DFT results

Ti4Zr4CN (C2/m)
functional: DFT-PBEsol
DOS near E<sub>F</sub> (about ±0.2 eV): 1.006 states/eV per atom

Al1 Mo2 Ru3 (#123)
functional: HSE12s+SOC
atomic volume: 13.8 Å3/atom

Ag2 La3 Ru1 (#71)
functional: DFT-r2SCAN
La 5d projected DOS at the Fermi level (states/eV per La atom): 0.87
La 4f projected DOS at the Fermi level (states/eV per La atom): 0.076
Ru 4d projected DOS at the Fermi level (states/eV per Ru atom): 0.23
Ag 4d projected DOS at the Fermi level (states/eV per Ag atom): 0.027

bixbyite indium oxide, vacancy–H defect pair (v<sub>In</sub>–H<sub>i</sub>)
functional: PBE0
pairing energy (energy released on pairing) for (v<sub>In</sub>–H<sub>i</sub>)<sup>2-</sup> from v<sub>In</sub><sup>3-</sup> + H<sub>i</sub><sup>1+</sup>: 2.55 eV

Bi0.5Eu0.5VO4 (I41/amd), random alloy
functional: DFT-r2SCAN
formation enthalpy: -2.55 eV per atom

As1 Po2 Rb1 (#166)
functional: r2SCAN+rVV10
effective hole mass parallel to the ab plane: 0.59 mₑ
effective mass of holes in the c direction: 9.3 mₑ

VO (P63/mmc), temperature: 300, mass of: O, mass: 79.0
functional: Boltzmann equation in r2SCAN, with O's mass set to 79
remark: without scattering by spins
r2SCAN Boltzmann-transport lattice thermal conductivity κ<sub>lat</sub> at 300 K, averaged over x, y and z, with the mass of one element artificially changed: 36.75 W/(m K)
phonon thermal conductivity κ<sub>ph</sub> in the highest-κ direction at 300 K, from the Boltzmann equation with r2SCAN and a modified mass for one element: 46.87 W/(m K)
minimum over directions of the lattice thermal conductivity κ<sub>l</sub> at 300 K from r2SCAN Boltzmann transport with mass substitution on one element: 31.70 W/(m K)
lattice thermal conductivity anisotropy κ<sub>max</sub>/κ<sub>min</sub> at 300 K with one element's mass changed (BTE, r2SCAN): 1.48
orientationally averaged lattice thermal conductivity κ<sub>l</sub> at 300 K with monoisotopic elements and mass substitution on one species (Peierls–Boltzmann equation, r2SCAN): 37.00 W/(m K)
r2SCAN phonon thermal conductivity in the a direction at 300 K from Boltzmann transport theory with one element's mass artificially altered: 31.70 W/(m K)

amorphous indium gallium tin oxide (Ga/(In+Ga+Sn) = 0.24, Sn/(In+Ga+Sn) = 0.19)
functional: r2SCAN+rVV10
remark: a learned potential made the glass; this method failed its lab check; its conductivities tend to be low
Allen-Feldman thermal conductivity at 600 K: 0.918 W/(m K)

Er1 Gd1 H2 I4 (#187)
functional: DFT-HSE06
remark: 4f levels left out
calculated bandgap: 3.65 eV

Cl6 Li1 Os1 (#12), 189Os Mössbauer spectrum
functional: r2SCAN+rVV10
Os Mössbauer isomer shift with respect to the ¹⁸⁹Ir source: 0.19 mm/s

C4 Hf1 Nb1 V2 (#10)
functional: PET-OMat-S (machine-learned potential)
atomic volume: 10.5 Å3/atom

Sc6SbSe2S3 (C2/m)
functional: DFT-r2SCAN
400–700 nm absorption cross section per volume of a sphere in water in the small-particle limit: 25 μm²/μm³
700–1350 nm absorption cross section per volume of a sphere in water in the small-particle limit: 10 μm²/μm³

NH<sub>4</sub>NiGa<sub>2</sub>(PO<sub>4</sub>)<sub>3</sub>·2H<sub>2</sub>O (#15)
functional: r2SCAN+U
N 2p electron count per atom (filled states): 4.2
N 2p-band center vs. VBM (occupied states): -7.23 eV
H 1s electron count per atom (filled states): 0.4
H 1s-band center vs. VBM (occupied states): -7.21 eV
Ni 3d electron count per atom (filled states): 8.2
Ni 3d-band center vs. VBM (occupied states): -2.02 eV

C2 In1 S1 Y4 (#187)
functional: DFT-r2SCAN
Fermi-level density of states: 0.36 per eV per atom

Pt3GeSe5 (P-1)
functional: r2SCAN+rVV10
theoretical density: 9.46 g cm⁻³
energy relative to the most stable decomposition products: 79 meV/atom
cohesive energy E<sub>c</sub>: 4.42 eV per atom
density of states at the Fermi level: 0.11 per eV per atom

Cu2 P3 Sb1 Sn2 (#5)
functional: DFT-PBEsol
DOS near E<sub>F</sub> (about ±0.2 eV): 0.421 states/eV per atom